Simulation summary

compound & symmetry & theory & remark & result \\
\hline
CdZnMo3O8 & P63mc & r²SCAN+U & - & magnetic moment 0.00 μB/formula unit \\
tetragonal Rh$_{2}$Cu$_{3}$ intermetallic & I4/mmm, no. 139 & DFT-r2SCAN & doubtful; another spin order may be lower & magnetic moment 1.69 μB per formula unit \\
tetragonal Y$_{3}$Al$_{2}$ intermetallic & P4/mbm, no. 127 & DFT-PBEsol & - & net magnetic moment 0.00 μB/formula unit \\
triclinic lithium manganese silver oxide (Li$_{3}$Mn$_{3}$AgO$_{6}$) & P1, no. 1 & PBE+U & - & net magnetic moment 0.00 μB/formula unit \\
PbMo6S8 & R-3 & DFT-r2SCAN & the magnetic order is undecided & net moment per formula unit 1.56 μB \\
CaCo2P2 & I4/mmm & DFT-r2SCAN & - & net moment per formula unit 1.41 μB \\
tetragonal BaWSiN$_{4}$ & I$\bar{4}$, no. 82 & DFT-HSE06 & - & total magnetic moment per formula unit 0.00 μB \\
orthorhombic RbNi(SeH)Se & Fmm2, no. 42 & r²SCAN+rVV10 & - & total magnetic moment 0.00 μB per formula unit \\
VOSe & Cmmm & DFT-PBEsol & another spin order may be lower & magnetic moment per formula unit 1.00 μB \\
monoclinic strontium gallium phosphide (SrGa$_{2}$P$_{2}$) & P2/m, no. 10 & DFT-r2SCAN & - & magnetic moment 0.00 μB/formula unit \\
cubic tin telluride (Sn$_{3}$Te$_{4}$) & Pm$\bar{3}$m, no. 221 & DFT-HSE06 & - & magnetic moment 0.00 μB/formula unit \\
trigonal MnFe$_{3}$Se$_{4}$F$_{4}$ & P3m1, no. 156 & DFT-HSE06 & another spin order may be lower & total magnetic moment per formula unit 16.98 μB \\